Calculated properties

crystal	space group	functional	result
Li5Nb6O18	No. 1	DFT-r2SCAN	gain of a spin spiral over the lowest collinear order 0.0 meV per magnetic atom; share of a twist's cost that competing couplings take away 15 %; angle from collinear of the spiral's nearest spins that turn 0.00 °; twist of the spin spiral 0 ° per nm
Mn2Co3	No. 166	DFT-r2SCAN	gain of a spin spiral over the lowest collinear order 0.0 meV per magnetic atom; twist of the spin spiral 0 ° per nm; angle from collinear of the spiral's nearest spins that turn 0.00 °; share of a twist's cost that competing couplings take away 10 %